{"formula": "CsO3Sb", "sg": "R-3", "xc": "r2SCAN shifted to the HSE06 gap", "long-wavelength index of refraction": 1.73, "high-frequency dielectric constant": 3.01, "RI at 589 nm": 1.76, "optical anisotropy Δn in the long-wavelength limit": 0.010, "double refraction for 589 nm light": 0.011, "ν_d": 39}
{"formula": "Ti5Ga2As2", "sg": "Cmce", "xc": "r2SCAN meta-GGA", "mean Bader basin volume V_Bader of Ti [Å3]": 11.4, "mean Bader basin volume V_Bader of Ga [Å3]": 20.8, "mean Bader basin volume V_Bader of As [Å3]": 24.5}
{"formula": "Ti2TaCN2", "sg": "I4/mmm", "xc": "r2SCAN meta-GGA", "mean atomic volume [Å^3/atom]": 10}
{"formula": "MoS3SeW", "sg": "P2/m", "case": "isolated sheet, 1-layer", "xc": "SevenNet-l3i5+D3(BJ) (machine-learned potential)", "energy of cleavage [J m⁻²]": 0.6}
{"formula": "BiCu2LaO2S2", "sg": "P4mm", "xc": "r2SCAN meta-GGA", "mean atomic volume [Å^3/atom]": 17}
{"formula": "Ta5Mo4Ni", "sg": "P4/mmm", "xc": "r2SCAN meta-GGA", "partial DOS of Ta 5d states at E_F per eV and Ta atom": 0.51, "partial DOS of Mo 4d states at E_F per eV and Mo atom": 0.63, "partial DOS of Ni 3d states at E_F per eV and Ni atom": 0.53}
{"formula": "Ag2BGaO4", "sg": "I-4", "xc": "r2SCAN meta-GGA", "remark": "signs depend on the cell's orientation", "NLO coefficient d14 [pm/V]": -12.6, "NLO coefficient d31 [pm/V]": -3.07}
{"formula": "In2NiPd", "sg": "P4/mmm", "case": "[001]–[100] shear strain: +6.75%", "xc": "DFT-LDA", "lowest optical phonon frequency at Γ (imaginary shown as negative) [1/cm]": 39.43}
{"formula": "C4H4N8", "sg": "P21/c", "xc": "r2SCAN+rVV10", "energy above the convex hull [meV atom⁻¹]": 451, "cohesive energy [eV atom⁻¹]": 4.61, "mass density [g/cm3]": 1.73}
{"formula": "Br2ClSc2", "sg": "C2/m", "xc": "r2SCAN+rVV10", "effective mass of electrons [m0]": 2.70}
{"formula": "Ac2K2O10Zr3", "sg": "I4/mmm", "xc": "r2SCAN meta-GGA", "energy above the convex hull [meV atom⁻¹]": 0.0, "cohesive energy [eV atom⁻¹]": 6.59, "mass density [g/cm3]": 6.06, "E_form (SOC) [eV atom⁻¹]": -3.400}
{"formula": "Ag2S3Si", "sg": "P21/c", "xc": "r2SCAN meta-GGA", "lowest formation energy of an A_B + B_A antisite defect pair [eV]": 2.50}
{"formula": "fluorine interstitial defect at the interface formed by Si0.5Ge0.5 on the (110) face of silicon", "case": "2D concentration of 0.6×10¹⁴ atoms per cm²", "xc": "r2SCAN meta-GGA", "remark": "the alloy is an ordered stand-in", "E_seg (from bulk Si) [eV]": -0.11, "impurity segregation energy (interface minus bulk Si0.5Ge0.5) [eV]": 0.03}
{"formula": "InGa3N4 (010) (Cm) [wurtzite (11-20)] grown on BaMoO4 (001) (I41/a)", "xc": "r2SCAN+rVV10 with HSE06 band edges", "ΔE_v (film relative to the substrate) [eV]": 2.50, "ΔE_c (film relative to the substrate) [eV]": -0.832}
{"formula": "Sr16CuHf7O32", "sg": "P2/m", "xc": "PBE0", "mass density [g/cm3]": 6.40, "ΔE vs. competing phases [meV atom⁻¹]": 47}
{"formula": "BH2NO", "sg": "Cc", "xc": "r2SCAN meta-GGA", "mean atomic volume [Å^3/atom]": 6}